DFT results

crystal; symmetry; method; Fermi-level density of states [per eV per atom]
Mg2NiIr5B2; P4/mbm; DFT (r2SCAN); 0.37
ordered ZrGe0.5Si0.5; P21/m; DFT (r2SCAN); 0.24